Calculated properties

When free carriers (electrons) in NaCuO in I4/mmm, No. 139 is calculated with r2SCAN + SOC, the Seebeck coefficient α for a doping density of 1e+18/cm³ at 600 K is -646 uV/K, the Seebeck coefficient α for a doping density of 1e+19/cm³ at 600 K is -448 uV/K, the Seebeck coefficient α for a doping density of 1e+20/cm³ at 600 K is -259 uV/K and the Seebeck coefficient α for a doping density of 1e+21/cm³ at 600 K is -95 uV/K. When HfZrCN in P-6m2, No. 187 (2 + 2 superlattice) is calculated with r2SCAN meta-GGA, the electronic DOS in a window of about ±0.4 eV centered on the Fermi energy is 0.275 states/eV per atom. When TaNb3AsSb3 in Pmm2 is calculated with rev-vdW-DF2, the electronic DOS in a window of about ±0.2 eV centered on the Fermi energy is 0.240 states/eV per atom. When ordered ZnSe0.5S0.5 in R3m, No. 160 is calculated with r2SCAN meta-GGA, the root mean square displacement (RMSD) of sulfur atoms along a single axis at 0 K is 5.0 pm, the root mean square displacement (RMSD) of sulfur atoms along a single axis at 300 K is 9.5 pm, the root mean square displacement (RMSD) of zinc atoms along a single axis at 0 K is 4.8 pm, the root mean square displacement (RMSD) of zinc atoms along a single axis at 300 K is 11.0 pm, the root mean square displacement (RMSD) of selenium atoms along a single axis at 0 K is 4.2 pm and the root mean square displacement (RMSD) of selenium atoms along a single axis at 300 K is 9.7 pm. We ran r2SCAN+U+rVV10 shifted to the HSE06 gap on BiCrI6 in C2 and found that its refractive index at 589 nm normal to the ab plane is 2.96, its real part of the refractive index for E ∥ b at 589 nm is 3.07 and its refractive index along the a axis at 589 nm is 3.09. When the (100) surface plane of Ag4Zn5 in I4/mmm, No. 139 (12.4 Å film) is calculated with r2SCAN meta-GGA, the specific surface energy is 1.07 J/m2. We ran r2SCAN+rVV10 on Ag3TaTe4 in P-43m, No. 215 (at 300 K) and found that its lattice thermal conductivity is 2.5 W/(m·K), its lattice contribution to thermal conductivity in the isotopically pure limit is 2.5 W/(m·K), its lattice thermal conductivity at a grain size of 100 nm is 1.2 W/(m·K), its phonon thermal diffusivity D_ph is 2.0 mm²/s, its volumetric heat capacity at constant volume is 1.25 MJ/(m³ K) and its heat-capacity-weighted mean anharmonic linewidth relative to frequency (%) is 2.1. We ran r2SCAN with HSE06 band edges on interstitial P in chalcopyrite InGaP2 in I-42d (in the growth that favours it most) and found that its E_f(q = +1, E_F = E_VBM) is 2.23 eV, its E_f(q = 0, E_F = E_VBM) is 3.22 eV and its E_f(q = -1, E_F = E_VBM) is 4.51 eV. We ran r2SCAN+rVV10 on NbB(010) (Cmcm) covered by MoP(10-10) (P-6m2) and found that its separation work is 5.53 J/m2, its smallest cross-interface atomic separation is 2.50 angstrom and its contact potential difference (CPD) is 1.37 eV. We ran r2SCAN meta-GGA on Ba2Au5Sn3 in Ibam, No. 72 and found that its N(E_F) is 0.43 per eV per atom. When PdZr7W16O64 in R3, No. 146 is calculated with r2SCAN meta-GGA, the E_form is -2.53 eV/atom. We ran r2SCAN meta-GGA on BaAlSn in Pnma, No. 62 and found that its barium 5p occupation number per atom is 6.0, its occupied Ba 5p band center relative to the Fermi level is -14.17 eV, its aluminum 3p occupation number per atom is 2.2, its occupied Al 3p band center relative to the Fermi level is -2.98 eV, its tin 5s occupation number per atom is 1.5 and its occupied Sn 5s band center relative to the Fermi level is -7.34 eV.